DFT results

At the LAK level, Na2CdSnS4 (C2) shows a unit cell volume (16 atoms) of 434.9 Å³.

At the revPBE level, Ga3PAs2 (Cc) shows a volume of the unit cell of 563.5 Å³ and a number of atoms in the cell of 24.

According to r²SCAN, Ti2Nb5 (C2/m) has a volume of the unit cell of 248.3 Å³ and a number of formula units Z of 2.

According to r²SCAN, YPtGa (Pnma) has a conventional cell volume (Z = 4) of 233.3 Å³.

At the r2SCAN+D3(BJ) level, Nb2MoWSe8 (Pm) shows a unit cell volume of 253.6 Å³, a number of formula units Z of 1 and a volume per atom of 21.13 Å³.

According to r2SCAN+D4, Ba4SSe3 (R-3m) has a unit cell volume (hexagonal axes, 24 atoms) of 851.1 Å³.

At the PBEsol level, Y3Lu3Zn2N2 (R-3m) shows a volume of the conventional unit cell (hexagonal axes) of 1201 Å³ and a number of formula units Z of 6.

According to PBEsol, Cu3AgPb2Te6 (P1) has a unit cell volume (12 atoms) of 359.8 Å³.

According to vdW-DF2, SnMgS2 (P-6m2) has a unit cell volume of 264.7 Å³ and a number of atoms in the cell of 8.

According to rMS-RPBEl, PdNiSi (P4/nmm) has a cell volume V of 75.19 Å³, a number of atoms in the cell of 6 and a volume per atom of 12.53 Å³.

At the SevenNet-0 (machine-learned potential) level, Zn4GeSiO8 (I-4) shows a unit cell volume of 342.4 Å³, a number of formula units Z of 2 and a volume per atom of 12.23 Å³.

According to HSE06+D3, Ca2SOCl2 (C2) has a unit cell volume of 277.2 Å³ and a number of formula units Z of 2.

At the r2SCAN+rVV10 level, CuAu5Se3 (P1) shows a volume of the unit cell of 1493 Å³ and a number of atoms in the cell of 72.

According to r²SCAN, Sr2Ag4InGe3 (P-4m2) has a unit cell volume of 224.9 Å³, a number of atoms in the cell of 10 and a volume per atom of 22.49 Å³.

According to LDA, Pb4SSe3 (P4/mmm) has a unit cell volume of 214.5 Å³ and a number of formula units Z of 1.

At the r2SCAN0 level, β-CdTeO3 (Pnma) shows a conventional cell volume (Z = 16) of 1194 Å³.

At the r2SCAN+U level, Ca2LaMn4AmO12 (Pm) shows a unit cell volume of 223.6 Å³, a number of formula units Z of 1 and a volume per atom of 11.18 Å³.

According to PBEsol, MoRhCo2 (P4/mmm) has a volume of the conventional unit cell of 48.37 Å³, a number of formula units Z of 1 and a volume per atom of 12.09 Å³.

At the r²SCAN level, La3IrZn3 (C2/m) shows a cell volume V (28 atoms) of 690.2 Å³ and a volume per atom of 24.65 Å³.

According to HSE06, Ba2Zn2AsSbF2 (P4mm) has a unit cell volume (Z = 1) of 184.3 Å³.

At the PBEsol level, ordered Sn0.5Ge0.5 (F-43m) shows a cell volume V (8 atoms) of 228.5 Å³.

According to MACE-MPA-0 (machine-learned potential), AgBiPI (R3m) has a cell volume V (hexagonal axes) of 338.6 Å³ and a number of formula units Z of 3.

At the HSE06 level, Fe9Co2Ni (P4/mmm) shows a volume of the unit cell (12 atoms) of 144.4 Å³ and a volume per atom of 12.04 Å³.

At the PET-OMat-S (machine-learned potential) level, VMoGeSi3 (Amm2) shows a unit cell volume of 164.6 Å³, a number of formula units Z of 2 and a volume per atom of 13.72 Å³.